Computed values

Al5Ge3 (space group Pmma)
functional: r2SCAN
shear modulus μ: 41 GPa
elastic modulus: 105 GPa

HfPtPdCu (space group I-4m2), (100)-oriented surface, 7.9 Å thick film
functional: PBEsol
workfunction: 4.5 eV

Si₂O₃Cl₂ (space group R-3)
functional: HSE06
computed smallest direct gap: 7.32 eV
computed band gap including spin-orbit coupling: 7.31 eV

BaSrRhO₃ (space group C2/m)
functional: MACE-MPA-0 (machine-learned potential)
polycrystalline shear modulus in the Voigt-Reuss-Hill approximation: 44.52 GPa
Young's modulus E in the Hill approximation: 115.5 GPa
Hill-averaged Poisson ratio: 0.298
polycrystalline longitudinal sound velocity: 4.959 km s⁻¹
polycrystalline shear wave velocity: 2.662 km s⁻¹
Debye characteristic temperature from elastic data: 347.2 K

Sr₄Au₂AsP (space group P2/m)
functional: PBEsol
formation energy per atom: -0.8 eV/atom

KRhGeO4 (space group Imma)
functional: HSE06
computed smallest direct gap: 3.23 eV
computed band gap including spin-orbit coupling: 3.15 eV

Ti8FeCo2 (space group C2/m)
functional: r2SCAN
Ti 3d electron count per atom (filled states): 3.0
barycentre of the filled part of the Ti 3d band referenced to the Fermi energy: -1.75 eV
Fe 3d electron count per atom (filled states): 7.0
barycentre of the filled part of the Fe 3d band referenced to the Fermi energy: -1.99 eV
Co 3d electron count per atom (filled states): 7.9
barycentre of the filled part of the Co 3d band referenced to the Fermi energy: -2.23 eV

SrCuInTe₃ (space group P2₁/m)
functional: r2SCAN + SOC
spin splitting ΔEVB: 0.00 meV
valence-band spin-splitting constant: 0.00 eV Å
conduction-electron spin splitting: 0.00 meV
coefficient α of the linear-in-k spin splitting in the conduction band: 0.00 eV Å